Simulation summary

Sc2AlF9 in P-3m1, No. 164, -1.6% (0001) biaxial strain by LDA → V/N 14.0 Å3/atom
amorphous Si–Ge–Al–O (17.7 at.% Si, 11.6 at.% Ge, 4.8 at.% Al and 65.9 at.% O) by r2SCAN+rVV10 (remark: a learned potential made the glass) → high-frequency dielectric constant 2.42, εs 5.15
HfZrNb4 in F-43m by r2SCAN → Vzz at the Hf nucleus 0.00 ×10²¹ V/m², Vzz at the Zr nucleus 0.00 ×10²¹ V/m², Vzz at the Nb nucleus 6.65 ×10²¹ V/m², Nb quadrupolar asymmetry parameter ηQ 0.00, abs(CQ) for Nb 51.5 MHz, highest NQR transition frequency for Nb 8.58 MHz
Al2BiP in I-42d, No. 122 by r2SCAN → Kurtz–Perry effective second-harmonic generation coefficient dKP 29.9 pm/V, max. d_SHG (all polarizations parallel) 40.9 pm/V, Miller's rule coefficient Δ 0.034 pm/V
Ca2MgO3 in P-3m1 by SevenNet-0 (machine-learned potential) → wavenumber of the lowest-lying optical phonon at the Brillouin zone centre (negative if imaginary) 150.1 1/cm
CsNaAsH in P3m1 by r2SCAN+rVV10 → E_hull 0.0 meV per atom, atomisation energy per atom 2.30 eV/atom, ρ 3.39 g/cm3
Hf2Pd3P3 in Pnma, No. 62 by PBEsol → ΔHf -0.91 eV/atom
CsHg2MnBr8 in P-1 by r2SCAN+U+rVV10 → E_hull 46 meV per atom, ρ 5.44 g/cm3, heat of formation with spin-orbit effects included -0.909 eV/atom
Ir2Rh in P-3m1, (10-11) surface, 11.0 Å film by optB88-vdW → work function Φ 5.56 eV
YCoRuGa2 in I-4m2, No. 119 by r2SCAN → shortest Co–Ga distance 2.39 angstrom, shortest Ru–Ga distance 2.39 angstrom, shortest Y–Co distance 3.19 angstrom
ScMoB4 in P6/mmm, No. 191 by r2SCAN → ⟨ε2^inter⟩ (800–2500 nm) 24
PmAg2PuO6 in R-3, No. 148 by HSE06 (remark: 4f levels left out) → theoretical smallest valence-to-conduction band separation at the same k-point 2.38 eV
Bi4V2O11 in P-1, No. 2, Ni_V by r2SCAN with HSE06 band edges → no. of unpaired electrons for defect charge +2 1, no. of unpaired electrons for defect charge 0 1, no. of unpaired electrons for defect charge -2 3, no. of unpaired electrons for defect charge -3 2
KHICl in Pm by r2SCAN+rVV10 shifted to the HSE06 gap → static refractive index n(0) 1.63, ion-clamped dielectric constant 2.67, 589 nm refractive index 1.67, long-wavelength birefringence 0.193, birefringence at 589 nm 0.215, Abbe's number 28
SrCa2SnTe4 in P2/m by r2SCAN+rVV10 → K0 41 GPa
C7H9BrCuN in C2/c, No. 15 by r2SCAN+rVV10 → shortest H–C distance 1.08 angstrom, shortest N–C distance 1.34 angstrom, shortest C–C distance 1.39 angstrom, shortest N–Cu distance 1.97 angstrom, shortest Cu–Br distance 2.45 angstrom